Calculated properties

## rhombohedral SrCN₂(01-12) covered by cubic TiN(100)
r²SCAN+rVV10 results
closest atomic contact across the interface: 2.22 Å
dipole potential step across the interface: 0.952 eV

## cubic AlAs(100) covered by tetragonal MgSiAs₂(001), coincidence cell 2
r²SCAN+rVV10 results
minimum atom–atom separation across the interface: 2.36 Å

## B1 NaI(100) covered by monoclinic Sr₂Ru₃O₁₀(110)
r²SCAN+rVV10 results
closest atomic contact across the interface: 2.27 Å
dipole potential step across the interface: 0.38 eV

## monoclinic Ga₂Se₃(010) covered by orthorhombic TiSi(001)
r²SCAN+rVV10 results
closest atomic contact across the interface: 2.34 Å
dipole potential step across the interface: -0.40 eV

## tetragonal NiF₂(101) covered by tetragonal W₅Si₃(101)
r²SCAN+rVV10 results
closest atomic contact across the interface: 1.84 Å
dipole potential step across the interface: -0.50 eV

## Cmcm ScGe2(010) on Cmc21 SrBi2Ta2O9(100)
r²SCAN+rVV10 results
closest atomic contact across the interface: 2.01 Å
dipole potential step across the interface: 0.35 eV

## orthorhombic LiB₃O₅(100) covered by fcc Pt(111)
r²SCAN+rVV10 results
closest atomic contact across the interface: 2.11 Å
dipole potential step across the interface: 1.77 eV

## cubic CdSe(110) covered by hexagonal Hf₃Al₃C₅(0001)
r²SCAN+rVV10 results
closest atomic contact across the interface: 2.46 Å
dipole potential step across the interface: -1.60 eV

## α-SnWO₄(010) covered by orthorhombic Si₂N₂O(100)
r²SCAN+rVV10 results
closest atomic contact across the interface: 2.07 Å

## Fm-3m HoTe(100) on P-3m1 TiS2(0001)
r²SCAN+rVV10 results
closest atomic contact across the interface: 2.55 Å
dipole potential step across the interface: -2.51 eV

## cubic ZnSe(110) covered by CsCl-type PrCd(110)
r²SCAN+rVV10 results
closest atomic contact across the interface: 2.86 Å
dipole potential step across the interface: -0.977 eV

## TiO₂(101) (I4₁/amd) covered by cubic HoTl(110)
r²SCAN+rVV10 results
closest atomic contact across the interface: 2.07 Å
dipole potential step across the interface: -1.22 eV

## Pm-3m CoGa(110) on P-3m1 Sm2O2Se(01-11)
r²SCAN+rVV10 results
closest atomic contact across the interface: 1.95 Å
dipole potential step across the interface: 1.37 eV

## tetragonal NbAs(001) covered by tetragonal YSi₂(001)
r²SCAN+rVV10 results
closest atomic contact across the interface: 2.47 Å

## tetragonal BaTiO₃(100) covered by orthorhombic Y₃Ge₅(001)
r²SCAN+rVV10 results
closest atomic contact across the interface: 1.99 Å
dipole potential step across the interface: -0.0177 eV

## orthorhombic Pb₃O₄(100) covered by cubic C(110)
r²SCAN+rVV10 results
closest atomic contact across the interface: 1.37 Å

## cubic antiperovskite Ca₃PN(100) covered by α-Al(111), coincidence cell 4
r²SCAN+rVV10 results
closest atomic contact across the interface: 1.83 Å
dipole potential step across the interface: 1.86 eV

## hexagonal CdSe(11-20) covered by tetragonal TiAl₃(101)
r²SCAN+rVV10 results
closest atomic contact across the interface: 2.37 Å
dipole potential step across the interface: -0.0424 eV

## rhombohedral CaSnF₆(01-12) covered by fcc Au(111)
r²SCAN+rVV10 results
closest atomic contact across the interface: 2.67 Å
dipole potential step across the interface: -0.324 eV

## orthorhombic CaNb₂O₄(010) covered by MAX-phase Zr₂InN(0001)
r²SCAN+rVV10 results
closest atomic contact across the interface: 3.62 Å
dipole potential step across the interface: 2.18 eV

## cubic Rb₂Se(111) covered by cubic Yb(111)
r²SCAN+rVV10 results
closest atomic contact across the interface: 3.13 Å
dipole potential step across the interface: 2.20 eV

## β-YSF(0001) covered by hexagonal Zr(10-10)
r²SCAN+rVV10 results
closest atomic contact across the interface: 2.07 Å
dipole potential step across the interface: -0.54 eV

## Fm-3m Pb(110) on R-3c InF3(0001)
r²SCAN+rVV10 results
closest atomic contact across the interface: 2.24 Å
dipole potential step across the interface: -1.65 eV

## β-YSF(0001) covered by orthorhombic Mo₂C(101)
r²SCAN+rVV10 results
closest atomic contact across the interface: 2.04 Å
dipole potential step across the interface: -0.60 eV

## tetragonal NbAs(001) covered by rutile IrO₂(110)
r²SCAN+rVV10 results
closest atomic contact across the interface: 1.89 Å

## rhombohedral IrF₃(11-20) covered by rutile IrO₂(101)
r²SCAN+rVV10 results
closest atomic contact across the interface: 1.99 Å

## monoclinic ZrSe₃(001) covered by β-Ta₂N(10-10)
r²SCAN+rVV10 results
closest atomic contact across the interface: 2.51 Å
dipole potential step across the interface: -0.57 eV

## Fm-3m TiN(100) on Fd-3m Si(100)
r²SCAN+rVV10 results
closest atomic contact across the interface: 1.84 Å
dipole potential step across the interface: -1.95 eV

## β-SiB₃(110) covered by fcc Pt(100), coincidence cell 2
r²SCAN+rVV10 results
closest atomic contact across the interface: 2.07 Å
dipole potential step across the interface: 1.58 eV

## ε-GaSe(0001) covered by orthorhombic YSi(010)
r²SCAN+rVV10 results
closest atomic contact across the interface: 2.90 Å
dipole potential step across the interface: -1.62 eV

## cubic BeS(110) covered by fcc Au(111)
r²SCAN+rVV10 results
closest atomic contact across the interface: 2.52 Å
dipole potential step across the interface: 0.501 eV

## orthorhombic RbO(011) covered by fcc Pt(100)
r²SCAN+rVV10 results
closest atomic contact across the interface: 3.26 Å
dipole potential step across the interface: 4.00 eV